formula, symmetry, theory, result
BiCrBPTe6, P21, r2SCAN+rVV10, unit cell volume 2235 Å³; number of atoms in the cell 80
Ag₄BiSbSr, "R3m, no. 160", DFT-PBEsol, "unit cell volume (hexagonal axes, 21 atoms) 484.1 Å³"
Ca3Zn4As4, Immm, MACE-MPA-0 (machine-learned potential), unit cell volume (22 atoms) 466.4 Å³
NiZn2Al6, P-62m, r2SCAN+rVV10, unit cell volume 133.9 Å³; number of atoms in the cell 9; volume per atom 14.88 Å³
Mn3CoSn8, P422, hybrid DFT (HSE06), unit cell volume (12 atoms) 261.9 Å³; volume per atom 21.83 Å³
Al₃GaIn₂P₆, "P3m1, no. 156", DFT-PBE, unit cell volume 271.6 Å³; number of formula units Z 1
NaLiSe, F-43m, PBE+D3, unit cell volume 262.5 Å³; number of atoms in the cell 12; volume per atom 21.87 Å³
Cl₂Cs₂F₄Hf, "C2/m, no. 12", DFT (r2SCAN), unit cell volume 449.7 Å³; number of atoms in the cell 18
B₃GaN₄, "P3m1, no. 156", DFT (r2SCAN), unit cell volume 57.42 Å³; number of atoms in the cell 8
SnPb3TeSe3, Cm, MACE-MPA-0 (machine-learned potential), unit cell volume 506.0 Å³; number of formula units Z 2
CuGe₂Ni₂Pd, "P4mm, no. 99", DFT-PBEsol, unit cell volume 78.98 Å³; number of atoms in the cell 6
Mo2O5, Pnna, r2SCAN+U, unit cell volume 1093 Å³; number of atoms in the cell 56
aluminum, "I4/mmm, no. 139", PET-OMAD-S (machine-learned potential), unit cell volume (2 atoms) 32.36 Å³; volume per atom 16.18 Å³
Bi3GaS6, R3m, HSE06+D3, "unit cell volume (hexagonal axes, Z = 3) 687.3 Å³"
vanadium monocarbide, "P6̄m2, no. 187", PET-OMat-S (machine-learned potential), unit cell volume 18.39 Å³; number of formula units Z 1
MgAu6Zn, P4/mmm, DFT (r2SCAN), unit cell volume 135.8 Å³; number of formula units Z 1
Rb2CdF4, I4/mmm, DFT-PBEsol, unit cell volume 268.9 Å³; number of formula units Z 2
ordered Rb₀.₈Cs₀.₂H, "R3̄m, no. 166", DFT-PBEsol, unit cell volume (hexagonal axes) 807.1 Å³; number of atoms in the cell 30
gallium(II) sulfide, "I4/mcm, no. 140", DFT-PBE, unit cell volume 349.5 Å³; number of formula units Z 8
CoNi₂Se, "P4/nmm, no. 129", DFT (r2SCAN), unit cell volume (Z = 2) 116.3 Å³
dinickel nitride, "P4₂/mnm, no. 136", DFT (r2SCAN), unit cell volume 57.59 Å³; number of atoms in the cell 6; volume per atom 9.598 Å³
In₃Ir₂La₃Ru, "P6̄2m, no. 189", DFT (LDA), unit cell volume 196.7 Å³; number of formula units Z 1
CdI2-type tin(IV) selenide, -, LDA+SOC, unit cell volume (3 atoms) 73.96 Å³
ordered CdS₀.₆Se₀.₄, "Immm, no. 71", DFT-PBEsol, unit cell volume (20 atoms) 412.5 Å³
Ga₄SSe₃, "P3m1, no. 156", PET-OMAD-S+D3(BJ) (machine-learned potential), unit cell volume 177.1 Å³; number of formula units Z 1; volume per atom 22.13 Å³
rocksalt hafnium mononitride, "Fm3̄m, no. 225", LAK, unit cell volume 93.95 Å³; number of formula units Z 4; volume per atom 11.74 Å³
BCuHg₂S₄, "I4̄2m, no. 121", r2SCAN+rVV10, unit cell volume (Z = 2) 306.9 Å³
AlCu₂Mo, "P4/mmm, no. 123", PET-OMat-S (machine-learned potential), unit cell volume 53.32 Å³; number of atoms in the cell 4
CaCrH₆Na, "F4̄3m, no. 216", DFT (r2SCAN), unit cell volume (36 atoms) 378.7 Å³; volume per atom 10.52 Å³
BaRhAl6, P4/mmm, SOGGA, unit cell volume 159.3 Å³; number of formula units Z 1
SeSnTeZn, "Pm, no. 6", DFT (LDA), unit cell volume (8 atoms) 220.0 Å³
KPdAu3C6N6, P312, DFT (r2SCAN), unit cell volume (Z = 1) 313.0 Å³